barium hexafluorogermanate [R-3m] by r2SCAN meta-GGA -> occupied Ba p-band center -8.50 eV